Computed values

Q: What does r2SCAN meta-GGA give for TaGa$_2$ (Cmcm, no. 63)?
A: The unit cell volume (12 atoms) is 192.1 Å³ and the volume per atom is 16.01 Å³.

Task: estimate the DFT (PBEsol) result for HfPbSi$_2$O$_8$ (I$\bar{4}$m2, no. 119).
Answer: unit cell volume 269.5 Å³ and number of atoms in the cell 24

Q: What does optB88-vdW give for ordered Hf$_{0.25}$Ti$_{0.75}$O$_2$ (C222, no. 21)?
A: The unit cell volume is 292.1 Å³ and the number of atoms in the cell is 24.

Task: estimate the HSE06 hybrid DFT result for Au$_2$InSn (P4/mmm, no. 123).
Answer: unit cell volume 85.20 Å³ and number of atoms in the cell 4

Q: What does HSE06 hybrid DFT give for Cd3ZnO4 (Pmn21)?
A: The unit cell volume (16 atoms) is 241.4 Å³.

Q: What does PBE+D4 give for MgO (Fm-3m)?
A: The unit cell volume (Z = 4) is 77.17 Å³.

Q: What does r2SCAN meta-GGA give for TiCoCu (I4mm, no. 107)?
A: The unit cell volume is 76.50 Å³ and the number of atoms in the cell is 6.

Task: estimate the DFT (PBEsol) result for Ta$_2$WSi$_6$ (C222, no. 21).
Answer: unit cell volume 251.7 Å³ and number of formula units Z 2

Task: estimate the HSE06 hybrid DFT result for CClF$_3$ (Cmc2$_1$, no. 36).
Answer: unit cell volume 468.6 Å³, number of formula units Z 4 and volume per atom 23.43 Å³

Q: What does HISS give for In$_3$Al$_2$P$_2$Bi$_3$ (R3m, no. 160)?
A: The unit cell volume (hexagonal axes) is 896.8 Å³ and the number of atoms in the cell is 30.

Task: estimate the rigid-ion Morse (force field) result for ZrSiO4 (I41/amd).
Answer: unit cell volume (24 atoms) 262.0 Å³

Task: estimate the r2SCAN meta-GGA result for Na$_2$SrTa$_2$O$_7$ (I4/mmm, no. 139).
Answer: unit cell volume 319.4 Å³, number of formula units Z 2 and volume per atom 13.31 Å³